Computed values

Q: What does r2SCAN+rVV10 give for monoclinic GaSeBr7 (space group Pc)?
A: The Ga–Br nearest-neighbor distance is 2.33 Å and the Se–Br nearest-neighbor distance is 2.34 Å.

Task: estimate the r2SCAN+U result for PbZnCo2F8 (space group P2/m).
Answer: Co–F nearest-neighbor distance 2.01 Å, Zn–F nearest-neighbor distance 2.02 Å and Pb–F nearest-neighbor distance 2.37 Å

Q: What does r²SCAN give for monoclinic Zr2TiNi3PdAs4 (space group Pm)?
A: The Ni–As nearest-neighbor distance is 2.32 Å, the Pd–As nearest-neighbor distance is 2.48 Å, the Zr–As nearest-neighbor distance is 2.65 Å and the Ti–As nearest-neighbor distance is 2.70 Å.

Task: estimate the r²SCAN result for rhombohedral La3Rh7Ir2 (space group R-3m).
Answer: Rh–Ir nearest-neighbor distance 2.61 Å, Rh–Rh nearest-neighbor distance 2.64 Å, La–Ir nearest-neighbor distance 3.08 Å and La–Rh nearest-neighbor distance 3.08 Å

Task: estimate the r²SCAN result for orthorhombic Mg2Rh5Si3 (space group Cmc21).
Answer: Rh–Si nearest-neighbor distance 2.32 Å, Mg–Si nearest-neighbor distance 2.61 Å and Mg–Rh nearest-neighbor distance 2.68 Å

Task: estimate the r2SCAN+rVV10 result for C11H8BrN3O3 (space group P21).
Answer: H–N nearest-neighbor distance 1.01 Å, C–H nearest-neighbor distance 1.08 Å, C–N nearest-neighbor distance 1.16 Å, O–N nearest-neighbor distance 1.22 Å, C–O nearest-neighbor distance 1.35 Å and C–C nearest-neighbor distance 1.38 Å

Q: What does r²SCAN give for CaLaPtAu (space group F-43m)?
A: The Ca–Au nearest-neighbor distance is 3.14 Å, the Ca–Pt nearest-neighbor distance is 3.14 Å and the La–Pt nearest-neighbor distance is 3.14 Å.

Q: What does r²SCAN give for trigonal Cs3NaPb2F9 (space group P-3m1)?
A: The Pb–F nearest-neighbor distance is 2.27 Å, the Na–F nearest-neighbor distance is 2.32 Å and the Cs–F nearest-neighbor distance is 3.18 Å.